First-principles data

tetragonal Ag₂EuSrS₂F₂ [P4mm, no. 99] by DFT (r2SCAN) -> energy above the convex hull 31 meV/atom, atomisation energy per atom 4.42 eV atom⁻¹, DOS at the Fermi level 0.28 per eV per atom, γ_band 5.28 mJ/(mol K²), density 6.22 g/cm³
hexagonal MoTiS₂Te₂ [P-6m2, no. 187] by PBEsol+DMFT -> γ 11.100 mJ/(mol K²)